Pt3Ge in I4/mcm by SevenNet-0 (machine-learned potential) → unit cell volume 251.5 Å³, number of atoms in the cell 16